Calculated properties

| Formula | Space group | Case | Method | Result |
|---|---|---|---|---|
| CoPt4Zn | P4/mmm | - | r²SCAN | V/N 14 Å³/atom |
| Ni3Pt | I4/mmm | - | r²SCAN | ZPE-induced relative change in equilibrium volume 0.46 % of volume; equilibrium volume at room temperature 12.00 Å³/atom; density ρ at room temperature 12.84 g/cm³; static bulk modulus 224 GPa; incompressibility at 0 K 219 GPa; incompressibility at room temperature 213 GPa |
| Ca3Pa2PuAs6 | C2/m | - | r2SCAN+rVV10 | first-neighbor distance r(Pa–As) 2.86 angstrom; first-neighbor distance r(Pu–As) 2.95 angstrom; first-neighbor distance r(Ca–As) 2.96 angstrom |
| Sc3Ga2N5 | I-4m2 | - | r²SCAN | electron band mass 0.85 m₀ |
| Ca2V2O7 | P-1 | - | r²SCAN | phonon cut-off frequency ν_max 991 cm⁻¹; frequency of the uppermost LO branch as q → 0 990 cm⁻¹; average phonon frequency 385 cm⁻¹; first-moment Debye temperature 739 K; largest gap in the phonon spectrum 71 cm⁻¹; energy of zero-point lattice vibrations 71.7 meV/atom |
| K2IrCl5·H2O | Pnma | - | r2SCAN shifted to the HSE06 gap | static refractive index n(0) 1.75; high-frequency dielectric constant 3.06; refractive index at 589 nm 1.78; Δn (long-wavelength limit) 0.061; optical anisotropy Δn (589 nm) 0.067; Abbe number 34 |
| Zr3FeAu | Fmmm | - | r²SCAN | magnitude of the Fe spin magnetic moment with spin-orbit coupling 0.35 μ_B |
| TaNb3Al12 | P2/m | neutral Ta-on-Al antisite (site 3 of 6), 32-atom cell | r²SCAN | average outward displacement of the defect's nearest neighbors 0.002 angstrom; maximum host-atom displacement 0.062 angstrom |